First-principles data

Calculations on orthorhombic SrSnO3(001) on top of mullite-type Bi2Al4O9(100) with r²SCAN+rVV10 yield an ideal work of separation (W_sep) of 0.651 J m⁻², a minimum interfacial distance of 1.86 Å and an interfacial dipole of 1.31 eV.

Calculations on I41/amd Sn(101) on P6/mmm TaB2(10-11) with r²SCAN+rVV10 yield an ideal work of separation (W_sep) of 1.62 J m⁻², a minimum interfacial distance of 2.40 Å and an interfacial contact potential of -0.28 eV.

With r²SCAN+rVV10, we obtain for TiN(001) on an α-MoB-type WB(110) substrate a separation work of 2.16 J m⁻², a W_adh (upper limit 2 × metal surface energy) of 2.16 J m⁻², a contact angle θ of 78 ° and an interface spacing of 2.03 Å.

Calculations on hexagonal LaCu2(10-10) on top of rhombohedral InGaZnO4(11-20) with r²SCAN+rVV10 (remark: this method failed a lab check: work of separation) yield an ideal work of separation (W_sep) of 2.76 J m⁻².

With r²SCAN+rVV10, we obtain for hexagonal Tc(0001) on top of monoclinic Al2Ge2O7(110), lattice match 2 (remark: this method failed a lab check: work of separation) an ideal work of separation (W_sep) of 1.62 J m⁻².

With r²SCAN+rVV10, we obtain for hexagonal WSe2(0001) on top of hexagonal CuScO2(10-10) an ideal work of separation (W_sep) of 0.388 J m⁻², a minimum interfacial distance of 2.79 Å and an interfacial dipole of -0.0633 eV.

With r²SCAN+rVV10, we obtain for tetragonal TiAl3(001) on top of tetragonal AlInP2(100) [zincblende (110)] (remark: this method failed a lab check: work of separation) an ideal work of separation (W_sep) of 2.12 J m⁻².

With r²SCAN+rVV10, we obtain for tetragonal Hf5Te4(100) on top of bcc Cs(110) an ideal work of separation (W_sep) of 0.587 J m⁻², a minimum interfacial distance of 3.53 Å and an interfacial contact potential of 1.30 eV.

With r²SCAN+rVV10, we obtain for orthorhombic SrGa2Te4(010) on top of trigonal La2O2S(0001) an ideal work of separation (W_sep) of 0.46 J m⁻², a minimum interfacial distance of 2.33 Å and an interfacial dipole of -0.03 eV.

With r²SCAN+rVV10, we obtain for cubic Mo3Ge(100) on top of cubic AuZn(100) an ideal work of separation (W_sep) of 3.47 J m⁻², a minimum interfacial distance of 2.49 Å and an interfacial contact potential of -0.33 eV.

With r²SCAN+rVV10, we obtain for P6/mmm HfB2(10-11) on I-42m Cu2ZnSiTe4(103) (remark: this method failed a lab check: work of separation) an ideal work of separation (W_sep) of 1.58 J m⁻².

With r²SCAN+rVV10, we obtain for orthorhombic SrNbO3(101) on top of δ-UO3(100), lattice match 3 (remark: this method failed a lab check: work of separation) an ideal work of separation (W_sep) of 2.26 J m⁻².

With r²SCAN+rVV10, we obtain for Ir(111) on an antifluorite-type Na2O(111) substrate (remark: this method failed a lab check: a work of adhesion's change between two substrates) a separation work of 0.76 J m⁻², a W_adh (upper limit 2 × metal surface energy) of 0.76 J m⁻² and a contact angle θ of 138 °.

Calculations on cubic Ba3SnO(100) on top of cubic LiBr(100) with r²SCAN+rVV10 (remark: this method failed a lab check: work of separation) yield an ideal work of separation (W_sep) of 0.393 J m⁻².

Calculations on tetragonal SnO(001) on top of orthorhombic CaMnO3(010) with r²SCAN+rVV10 yield an ideal work of separation (W_sep) of 0.90 J m⁻², a minimum interfacial distance of 2.65 Å and an interfacial dipole of -2.37 eV.

Calculations on rhombohedral Y2C(0001) on top of hexagonal SrAg5(0001) with r²SCAN+rVV10 yield an ideal work of separation (W_sep) of 2.12 J m⁻², a minimum interfacial distance of 2.88 Å and an interfacial contact potential of -0.299 eV.

With r²SCAN+rVV10, we obtain for Pnma SrCO3(001) on R-3m RbSmSe2(10-14) an ideal work of separation (W_sep) of 0.453 J m⁻², a minimum interfacial distance of 2.47 Å and an interfacial dipole of -1.29 eV.

With r²SCAN+rVV10, we obtain for hexagonal Zr5Si3(10-10) on top of cubic ScPtSb(110) (remark: this method failed a lab check: work of separation) an ideal work of separation (W_sep) of 3.00 J m⁻².

Calculations on tetragonal RbN3(101) on top of tetragonal SnO2(100) with r²SCAN+rVV10 yield an ideal work of separation (W_sep) of 0.745 J m⁻², a minimum interfacial distance of 2.22 Å and an interfacial dipole of -2.54 eV.

Calculations on Ag(111) on Y2SiO5(001) (X2 oxyorthosilicate structure) with r²SCAN+rVV10 (remark: this method failed a lab check: a work of adhesion's change between two substrates) yield a separation work of 0.73 J m⁻², a W_adh (upper limit 2 × metal surface energy) of 0.73 J m⁻² and a contact angle θ of 114 °.

With r²SCAN+rVV10, we obtain for hexagonal Mg(0001) on top of hexagonal LaZn5(0001) an ideal work of separation (W_sep) of 2.29 J m⁻², a minimum interfacial distance of 2.76 Å and an interfacial contact potential of -0.853 eV.

Calculations on fcc Cu(110) on top of tetragonal AgInSe2(110) with r²SCAN+rVV10 (remark: this method failed a lab check: work of separation) yield an ideal work of separation (W_sep) of 1.59 J m⁻².

Calculations on zircon-type HfSiO4(100) on top of olivine-type Ca2GeO4(101) with r²SCAN+rVV10 yield an ideal work of separation (W_sep) of 1.77 J m⁻², a minimum interfacial distance of 2.01 Å and an interfacial dipole of 3.14 eV.

Calculations on R-3c ZnCO3(10-14) on Fm-3m CdO(100) with r²SCAN+rVV10 yield an ideal work of separation (W_sep) of 0.59 J m⁻², a minimum interfacial distance of 1.99 Å and an interfacial dipole of 0.87 eV.

With r²SCAN+rVV10, we obtain for TaN(11-20) [P-6m2] on top of hexagonal AgCoO2(0001) (remark: this method failed a lab check: work of separation) an ideal work of separation (W_sep) of 2.74 J m⁻².

With r²SCAN+rVV10, we obtain for Fd-3m PrMg2(111) on P63/mmc InSe(0001) (remark: this method failed a lab check: work of separation) an ideal work of separation (W_sep) of 1.79 J m⁻².

Calculations on P-3m1 Er2O2Se(01-11) on I4/m CsAgO(110) with r²SCAN+rVV10 yield an ideal work of separation (W_sep) of 0.550 J m⁻², a minimum interfacial distance of 2.32 Å and an interfacial dipole of 2.82 eV.

With r²SCAN+rVV10, we obtain for hexagonal LiO(10-12) on top of cubic HfPdSn(110) an ideal work of separation (W_sep) of 6.13 J m⁻², a minimum interfacial distance of 1.92 Å and an interfacial dipole of 0.153 eV.

Calculations on monoclinic TaAs2(20-1) on top of cubic SrF2(111), lattice match 2 with r²SCAN+rVV10 (remark: this method failed a lab check: work of separation) yield an ideal work of separation (W_sep) of 0.516 J m⁻².

With r²SCAN+rVV10, we obtain for hexagonal WN(10-10) on top of monoclinic Ba3P14(011) (remark: this method failed a lab check: work of separation) an ideal work of separation (W_sep) of 0.45 J m⁻².

With r²SCAN+rVV10, we obtain for hexagonal Hf2S(0001) on top of cubic SrTe(100), lattice match 2 (remark: this method failed a lab check: work of separation) an ideal work of separation (W_sep) of 1.13 J m⁻².

Calculations on hexagonal Ti(10-10) on top of cubic BaS(100) with r²SCAN+rVV10 (remark: this method failed a lab check: work of separation) yield an ideal work of separation (W_sep) of 1.62 J m⁻².